First-principles data

1. HgV4O10 (C2/m, monoclinic): r2SCAN unit-cell volume 780.6 Å³, number of formula units Z 4, volume per atom 13.01 Å³
2. Sr3Pd (P6322, hexagonal): r²SCAN+rVV10 unit-cell volume (Z = 2) 339.8 Å³, volume per atom 42.48 Å³
3. La10Bi3Sb3 (P-62m): r²SCAN+rVV10 unit-cell volume 533.9 Å³, number of formula units Z 1
4. Cu2ZrTe2S (C2/m): r2SCAN unit-cell volume 578.4 Å³, number of atoms in the cell 24, volume per atom 24.10 Å³
5. Mo (Im-3m): LDA unit-cell volume (2 atoms) 30.19 Å³, volume per atom 15.10 Å³
6. CuAl5 (P2/m, monoclinic): MS-PBEl unit-cell volume 92.86 Å³, number of atoms in the cell 6
7. BaBSiH (P3m1, trigonal): PBE unit-cell volume (Z = 1) 64.78 Å³, volume per atom 16.20 Å³
8. Fe3GaSn2 (P6/mmm, hexagonal): BEEF-vdW unit-cell volume 104.3 Å³, number of atoms in the cell 6
9. L12 Pt3Zn (Pm-3m, cubic): BLYP unit-cell volume 63.98 Å³, number of formula units Z 1, volume per atom 15.99 Å³
10. C7H12N2O6 (P21, monoclinic): r²SCAN+rVV10 unit-cell volume 471.4 Å³, number of formula units Z 2
11. CoPt2Cu (R-3m): r2SCAN unit-cell volume (hexagonal axes, Z = 3) 162.6 Å³, volume per atom 13.55 Å³
12. Fe7AlN2 (P4/mmm, tetragonal): PBEsol unit-cell volume 100.6 Å³, number of atoms in the cell 10
13. BaPbF4 (P4/mmm, tetragonal): r2SCAN unit-cell volume 111.9 Å³, number of formula units Z 1
14. Mo8Pd4CN5 (P-6m2, hexagonal): r2SCAN unit-cell volume 212.8 Å³, number of atoms in the cell 18
15. ScIn2GaN4 (C2/m): PET-MAD-S 1.6 (machine-learned potential) unit-cell volume (16 atoms) 183.3 Å³
16. stannite CCdTS: HSE06 unit-cell volume 344.4 Å³, number of formula units Z 2, volume per atom 21.52 Å³
17. In2Al4P3As3 (P3m1, trigonal): revPBE0 unit-cell volume (12 atoms) 282.7 Å³
18. D022-Mn3Ge (I4/mmm, tetragonal): r2SCAN unit-cell volume (8 atoms) 110.7 Å³, volume per atom 13.84 Å³
19. Ca2Ta3NbRu6 (I4mm, tetragonal): PBEsol unit-cell volume (24 atoms) 403.2 Å³
20. Cd4SSe3 (Amm2): MACE-MPA-0 (machine-learned potential) unit-cell volume (16 atoms) 467.6 Å³
21. cubic perovskite SrCoO3 (Pm-3m): r²SCAN+U unit-cell volume 55.95 Å³, number of atoms in the cell 5
22. Zr5Sn3Ge (P63/mcm, hexagonal): r2SCAN unit-cell volume (18 atoms) 386.6 Å³, volume per atom 21.48 Å³
23. Co3Ni (P63/mmc, hexagonal): PBEsol unit-cell volume (Z = 2) 82.71 Å³
24. Ag8BiGa7O16 (C2/m, monoclinic): r²SCANh unit-cell volume (Z = 2) 802.6 Å³